Calculated properties

At the DFT-r2SCAN level, trigonal Rb₃YAs₂O₈ (P3̄m1) shows a unit-cell volume of 241.9 Å³ and a number of atoms in the cell of 14.

According to DFT-PBEsol, monoclinic ordered W₀.₅Mo₀.₅Si₂ (C2/m) has a unit-cell volume of 160.4 Å³, a number of atoms in the cell of 12 and a volume per atom of 13.36 Å³.

According to DFT-r2SCAN, orthorhombic barium strontium antimonide Ba₂SrSb₂ (Pnma) has a unit-cell volume of 848.4 Å³, a number of atoms in the cell of 20 and a volume per atom of 42.42 Å³.

According to DFT-r2SCAN, Cs2PdBr4 (P4/mmm) has a unit-cell volume (Z = 1) of 300.0 Å³ and a volume per atom of 42.86 Å³.

According to DFT-r2SCAN, SrLa3AlN3 (I4mm) has a unit-cell volume of 340.0 Å³, a number of formula units Z of 2 and a volume per atom of 21.25 Å³.

According to r2SCAN+rVV10, monoclinic lithium thallium neptunium selenide Li₂Tl₂NpSe₄ (C2/m) has a unit-cell volume of 459.2 Å³ and a number of atoms in the cell of 18.

According to DFT-PBEsol, tetragonal Ti-V-Pt compound TiVPt₆ (P4/mmm) has a unit-cell volume (8 atoms) of 117.0 Å³ and a volume per atom of 14.62 Å³.

According to DFT-PBEsol, cubic CoPS (P2₁3) has a unit-cell volume of 152.4 Å³ and a number of formula units Z of 4.